DFT results

formula & method & remark & result \\
\hline
P4/nmm PrOCl(001) on Fd-3m Ge(110), fit 3 & r2SCAN+rVV10 & - & work of separation 0.209 J/m²; shortest distance across 3.05 Å; interface dipole 0.126 eV \\
film of cubic HfO$_{2}$(110) on wolframite NiWO$_{4}$(120) & r2SCAN+rVV10 & - & work of separation 2.03 J/m²; shortest distance across 1.84 Å; interface dipole -1.40 eV \\
film of hexagonal TaSi$_{2}$(10$\bar{1}$0) on hexagonal NbAu$_{2}$(11$\bar{2}$0), coincidence cell 3 & r2SCAN+rVV10 & - & work of separation 3.44 J/m²; shortest distance across 2.51 Å; contact potential -1.32 eV \\
film of cubic CdTe(100) on tetragonal MgF$_{2}$(100), coincidence cell 2 & r2SCAN+rVV10 & - & work of separation 0.335 J/m²; shortest distance across 2.42 Å; interface dipole -0.427 eV \\
film of tetragonal TaMoN(001) on SnSe(100) (Pnma) & r2SCAN+rVV10 & this method failed a lab check: work of separation & work of separation 1.07 J/m² \\
film of cubic Xe(100) on hexagonal CaAgP(10$\bar{1}$0) & r2SCAN+rVV10 & - & work of separation 0.208 J/m²; shortest distance across 3.36 Å; interface dipole -0.490 eV \\
film of tetragonal CuAlS$_{2}$(110) on cubic ZnS(110) & r2SCAN+rVV10 & - & work of separation 1.39 J/m²; shortest distance across 2.28 Å; interface dipole 0.30 eV \\
R32 Ni3Se2(10-11) on P42/m PdS(001) & r2SCAN+rVV10 & this method failed a lab check: work of separation & work of separation 1.12 J/m² \\
film of trigonal AgScSe$_{2}$(10$\bar{1}$0) on tetragonal Bi$_{2}$O$_{2}$Te(101) & r2SCAN+rVV10 & - & work of separation 0.76 J/m²; shortest distance across 1.98 Å \\
film of AlB2-type YSi$_{2}$(11$\bar{2}$0) on tetragonal MnGa(110) & r2SCAN+rVV10 & - & work of separation 1.89 J/m²; shortest distance across 2.41 Å; contact potential -0.624 eV \\
film of B$_{27}$-TiB(001) on cubic TiN(100) & r2SCAN+rVV10 & - & work of separation 4.33 J/m²; shortest distance across 1.48 Å; contact potential 1.05 eV \\
film of orthorhombic YFeO$_{3}$(001) on rhombohedral BiFeO$_{3}$(11$\bar{2}$0) & r2SCAN+rVV10 & - & work of separation 2.83 J/m²; shortest distance across 1.93 Å; interface dipole -0.92 eV \\